DFT results

## InSc [#141]
r2SCAN meta-GGA results
unit cell volume: 184.2 Å³
number of atoms in the cell: 8

## InThPo [#164]
r2SCAN meta-GGA results
unit cell volume: 217.9 Å³
number of formula units Z: 2

## PtSn2S3Se3 [#156]
rev-vdW-DF2 results
unit cell volume (9 atoms): 205.7 Å³

## Ca3NSb [#194]
DFT (PBEsol) results
unit cell volume: 233.6 Å³
number of formula units Z: 2
volume per atom: 23.36 Å³